ScZrAu2 (space group P4/mmm) by r²SCAN -> colour CIELAB (L*) 69, colour CIELAB (a*) 11, colour CIELAB (b*) 13, colour CIELAB (C*) 17
Zn2Ga2O5 (space group R3m) by r²SCAN -> hole mass (harmonic mean over directions) 1.306 m_e
ScCo2 (space group P6_3/mmc) by r²SCAN -> unscreened plasma energy of free electrons 3.47 eV, least unscreened plasma energy over polarisations 3.32 eV, lowest plasmon 9.38 eV, plasmonic quality −ε1/ε2 at 633 nm 0.12, sunlight absorbed by an opaque piece 38 %, daylight through a 10 nm film 18 %
LaCe3Y2N6 (space group C2/m) by r²SCAN -> states at the Fermi level per eV per atom of its element (La 5d) 0.30, states at the Fermi level per eV per atom of its element (La 4f) 0.028, states at the Fermi level per eV per atom of its element (Ce 5d) 0.19, states at the Fermi level per eV per atom of its element (Ce 4f) 1.65, states at the Fermi level per eV per atom of its element (Y 4d) 0.21, states at the Fermi level per eV per atom of its element (N 2p) 0.027
BaCa12 (space group I4/mmm) by r²SCAN -> mean Bader basin volume (Ba) 43.0 Å³, mean Bader basin volume (Ca) 39.0 Å³
ordered Mg0.25Zn0.75Se0.5Te0.5 (space group Pmm2) by GGA-PBEsol -> energy of formation -0.6 eV/atom
C13H14ClNO7S (space group P-1) by r2SCAN+rVV10 -> volume 10 Å³/atom
K2PbCrCl6 (space group P-1) by r2SCAN+U+rVV10 -> energy above hull 51 meV/atom, density 3.28 g/cm³, formation energy with spin-orbit coupling -1.663 eV/atom